Simulation summary

We ran SevenNet-l3i5 (machine-learned potential) on PdKNa2Cl5F [Cm, no. 8] and found that its formation energy per atom is -1.43 eV atom⁻¹.
When K3LiPa2S6 [C2/m] is calculated with r2SCAN+rVV10, the E above hull is 8 meV atom⁻¹, the cohesive energy of the solid is 4.83 eV atom⁻¹, the ρ_calc is 4.13 g cm⁻³ and the formation energy with SOC is -1.778 eV atom⁻¹.